Task: estimate the HSE06 result for tetragonal Fe1 Ge1 O4 Zn1 (P4122, #91).
Answer: largest sphere-integrated Fe moment magnitude 3.46 μ_B

Q: What does r2SCAN give for BaCaCuO3 (C2/m)?
A: The bulk modulus K is 104 GPa.

Task: estimate the r2SCAN+D3(BJ) result for hexagonal Ga4 S1 Se3 (P63mc, #186).
Answer: a 3.711 angstrom, lattice parameter c 31.84 angstrom, theoretical density 4.790 g/cm^3, average distance from each atom to its closest neighbor 2.419 angstrom, smallest first-neighbour distance of selenium 2.443 angstrom and distance from selenium to the furthest atom in its first coordination sphere 2.445 angstrom

Task: estimate the r2SCAN+rVV10 result for orthorhombic Sb2 Sn3 Zn1 (012) (Pmma, #51).
Answer: vacuum work function 4.35 eV